## CsGeTaS$_{5}$ in P$\bar{1}$, triclinic
PET-OMat-S (machine-learned potential) results
unit cell volume (16 atoms): 475.5 Å³

## MoTaCSi in R3m
r²SCAN results
unit cell volume (hexagonal axes): 162.7 Å³
number of atoms in the cell: 12

## Ag3Al4 in R3m
r²SCAN results
unit cell volume (hexagonal axes, 21 atoms): 345.2 Å³

## K$_{2}$NaFeO$_{3}$ in Cmme, orthorhombic
r²SCAN results
unit cell volume (Z = 4): 451.1 Å³
volume per atom: 16.11 Å³

## Ba2MgB2O6 in R-3m
AM05 results
unit cell volume (hexagonal axes): 407.7 Å³
number of atoms in the cell: 33

## IrSi$_{3}$ in P6$_{3}$mc, hexagonal
r2SCAN+rVV10 results
unit cell volume (Z = 2): 122.7 Å³

## NiSeO$_{3}$F in P2$_{1}$/c, monoclinic
PBE+U results
unit cell volume: 309.6 Å³
number of atoms in the cell: 24

## Fe$_{4}$O$_{5}$ in Cmcm, orthorhombic
r2SCAN+U results
unit cell volume (36 atoms): 362.9 Å³

## BS in R3m, rhombohedral
LDA results
unit cell volume (hexagonal axes): 159.3 Å³
number of atoms in the cell: 12

## Sc$_{2}$Ag$_{3}$Ge$_{3}$ in Amm2, orthorhombic
r²SCAN results
unit cell volume: 325.3 Å³
number of atoms in the cell: 16

## InGa$_{4}$As$_{3}$Sb$_{2}$ in R3m, rhombohedral
PBEsol results
unit cell volume (hexagonal axes): 783.5 Å³
number of formula units Z: 3

## Ti$_{2}$TaNbRu$_{4}$ in P4/mmm, tetragonal
r²SCAN results
unit cell volume: 120.7 Å³
number of formula units Z: 1
volume per atom: 15.09 Å³